We ran r2SCAN shifted to the HSE06 gap on Yb(SeO3)F (ytterbium selenite fluoride) in P2_1/c and found that its refractive index at long wavelengths is 1.80, its electronic permittivity is 3.23, its refractive index at 589 nm is 1.82, its birefringence at long wavelengths is 0.129, its birefringence at 589 nm is 0.133 and its Abbe number is 43.
We ran r2SCAN shifted to the HSE06 gap on La2PtO2 in I4/mmm and found that its refractive index at long wavelengths is 3.33, its electronic permittivity is 11.1, its birefringence at long wavelengths is 0.724, its birefringence at 589 nm is 1.231 and its onset of direct absorption at 1 per μm is 1.43 eV.
We ran r2SCAN shifted to the HSE06 gap+SOC on Pa2PoO7 in R-3m and found that its refractive index at long wavelengths is 2.40, its electronic permittivity is 5.74, its refractive index at 589 nm is 2.49, its birefringence at long wavelengths is 0.051, its birefringence at 589 nm is 0.061 and its Abbe number is 19.
We ran r2SCAN+U shifted to the HSE06 gap on RbV2MoO8 in P-1 and found that its refractive index at long wavelengths is 2.17, its electronic permittivity is 4.71, its refractive index at 589 nm is 2.20, its birefringence at long wavelengths is 0.165, its birefringence at 589 nm is 0.380 and its onset of direct absorption at 1 per μm is 1.43 eV.
We ran r2SCAN+U shifted to the HSE06 gap on double perovskite Sm2CoMnO6 and found that its refractive index at long wavelengths is 2.37, its electronic permittivity is 5.60, its refractive index at 589 nm is 2.55, its birefringence at long wavelengths is 0.038, its birefringence at 589 nm is 0.050 and its Abbe number is 7.3.
When Li3LuI6 in C2 is calculated with r2SCAN shifted to the HSE06 gap+SOC, the refractive index at long wavelengths is 2.04, the electronic permittivity is 4.15, the refractive index at 589 nm is 2.10, the birefringence at long wavelengths is 0.014, the birefringence at 589 nm is 0.017 and the Abbe number is 21.
We ran r2SCAN shifted to the HSE06 gap+SOC on RbPaGeO5 in C2/c and found that its refractive index at long wavelengths is 1.79, its electronic permittivity is 3.19, its refractive index at 589 nm is 1.81, its birefringence at long wavelengths is 0.053, its birefringence at 589 nm is 0.056 and its Abbe number is 42.
We ran r2SCAN+rVV10 shifted to the HSE06 gap on PdS2O5 in Cmcm and found that its refractive index at long wavelengths is 1.96, its electronic permittivity is 3.84, its refractive index at 589 nm is 2.02, its birefringence at long wavelengths is 0.111, its birefringence at 589 nm is 0.138 and its onset of direct absorption at 1 per μm is 3.94 eV.